DFT-r2SCAN predicts that Ba₂Ga₆O₁₁ [Pnnm, No. 58] has an energy above hull of 0.0 meV/atom, a cohesive energy of 5.12 eV/atom and a density of 5.59 g/cm³.
DFT-r2SCAN gives B₂Mg₃O₈Pd [C2/m, No. 12] an energy above hull of 0.0 meV/atom, a cohesive energy of 5.58 eV/atom and a density of 4.04 g/cm³.
DFT-r2SCAN predicts that MgNi₂Sb₂Zr [I4̄2d, No. 122] has an energy above hull of 0.0 meV/atom, a cohesive energy of 4.32 eV/atom, a density of 7.05 g/cm³ and a formation energy with spin-orbit coupling of -0.688 eV/atom.
r2SCAN+U gives orthorhombic chromium molybdate an energy above hull of 0.0 meV/atom and a density of 3.55 g/cm³.
DFT-r2SCAN predicts that F₆IrK₂Na [Fm3̄m, No. 225] has an energy above hull of 0.0 meV/atom, a cohesive energy of 4.05 eV/atom, a density of 4.60 g/cm³ and a formation energy with spin-orbit coupling of -2.545 eV/atom.
DFT-r2SCAN gives ordered Ba₂Ge₀.₅Si₀.₅ [R3̄m, No. 166] an energy above hull of 34 meV/atom, a cohesive energy of 3.29 eV/atom and a density of 4.21 g/cm³.
r2SCAN+rVV10 gives C₂₂H₁₅Cl₂O₆P [P1, No. 1] an energy above hull of 253 meV/atom, a cohesive energy of 5.24 eV/atom and a density of 1.56 g/cm³.
r2SCAN+U+rVV10 predicts that Br₆MnNpTl [P3̄1c, No. 163] has an energy above hull of 75 meV/atom, a density of 5.17 g/cm³ and a formation energy with spin-orbit coupling of -1.355 eV/atom.